Computed values

## Zn₄PdIr (C2/m, #12)
r2SCAN results
Drude plasma frequency: 6.16 eV
root-mean-square Fermi velocity: 8.20 ×10⁵ m/s
ρλ: 11.0 ×10⁻¹⁶ Ω m²
ħω_p,min: 5.26 eV
ħω_p (max): 6.89 eV
figure of merit ρλ along the optimal transport axis: 9.14 ×10⁻¹⁶ Ω m²

## InCuNi₁₄ (Amm2, #38)
r2SCAN results
principal EFG component Vzz at the Cu site: 2.89 ×10²¹ V/m²
asymmetry parameter η of the Cu EFG tensor: 0.53
unsigned quadrupole coupling constant (QCC) of Cu: 15.4 MHz
highest nuclear quadrupole resonance frequency of copper: 8.04 MHz
principal EFG component Vzz at the In site: -3.31 ×10²¹ V/m²
asymmetry parameter η of the In EFG tensor: 0.00

## CrBaKO₄ (Pnma, #62)
r2SCAN+U results
effective density of states in the valence band at 300 K: 9e+19 cm⁻³
ΔE to next VB (same spin): 0.00 eV
energy distance to the opposite-spin VBM: 2.52 eV

## CaSrF₄ (I4₁/amd, #141), 300 K
r2SCAN results
cutoff frequency for 50% of the phonon heat transport in 100 nm grains: 87 cm-1
cutoff frequency for 90% of the phonon heat transport in 100 nm grains: 247 cm-1